compound  symmetry  functional  remark  result
Ti2MnGaSi3  Cmcm  GGA-PBE  -  cell volume (28 atoms) 403.5 Å³; volume per atom 14.41 Å³
Li$_{4}$Rh$_{4}$PbSi$_{3}$  No. 107  GGA-PBEsol  -  cell volume 400.9 Å³; number of formula units Z 2
K$_{4}$NaAl$_{5}$Te$_{10}$  No. 1  HSEsol  -  cell volume 1390 Å³; number of formula units Z 2
Lu$_{3}$CrO$_{6}$  No. 36  PBE+U  -  cell volume 498.8 Å³; number of atoms in the cell 40
S  No. 221  PET-MAD-S 1.6 (machine-learned potential)  -  cell volume (1 atom) 17.06 Å³
Ir4Ru  I4/m  r²SCAN  -  cell volume 140.5 Å³; number of atoms in the cell 10; volume per atom 14.05 Å³
CdZnSn2As4  I-4  r²SCAN  -  cell volume 428.6 Å³; number of formula units Z 2
NiCu$_{2}$Sn$_{4}$  No. 12  r²SCAN+rVV10  -  cell volume (Z = 2) 261.3 Å³
LaGaSe2  Pm  MACE-MPA-0 (machine-learned potential)  -  cell volume 101.2 Å³; number of formula units Z 1
BiGaO$_{3}$  No. 8  optB86b-vdW  -  cell volume (Z = 2) 131.5 Å³
TlBa$_{2}$TaO$_{6}$  No. 148  r²SCAN  -  cell volume (hexagonal axes, 30 atoms) 448.5 Å³
bcc Ta  -  GGA-PBEsol  -  cell volume (2 atoms) 35.40 Å³
BaPt$_{3}$  No. 166  r²SCAN  -  cell volume (hexagonal axes) 295.4 Å³; number of formula units Z 3
Gd$_{3}$RhZn$_{2}$  No. 123  PET-OMat-S (machine-learned potential)  -  cell volume 136.3 Å³; number of atoms in the cell 6
BaSrZr$_{2}$O$_{6}$  No. 38  rigid-ion Morse (force field)  doubtful  cell volume 291.5 Å³; number of formula units Z 2
CsI  No. 194  HSE  -  cell volume 238.8 Å³; number of formula units Z 2
Sn$_{3}$Sc$_{2}$Se$_{6}$  No. 162  r²SCAN  -  cell volume 304.4 Å³; number of atoms in the cell 11
NaYO$_{2}$  No. 166  r²SCAN  -  cell volume (hexagonal axes) 165.4 Å³; number of atoms in the cell 12
NiB  No. 62  CHGNet 0.3.0 (machine-learned potential)  -  cell volume 64.02 Å³; number of atoms in the cell 8
Ta$_{11}$WSi$_{24}$  No. 5  r²SCAN  -  cell volume 1031 Å³; number of atoms in the cell 72
SbBr$_{3}$  No. 167  r²SCAN+rVV10  -  cell volume (hexagonal axes, 24 atoms) 767.0 Å³
Ca3USc2P6  C2/m  r²SCAN  -  cell volume 528.2 Å³; number of atoms in the cell 24; volume per atom 22.01 Å³
BSb  No. 186  r²SCAN  -  cell volume (Z = 2) 72.12 Å³; volume per atom 18.03 Å³
TaCrCN  No. 160  GGA-PBEsol  -  cell volume (hexagonal axes, Z = 3) 117.4 Å³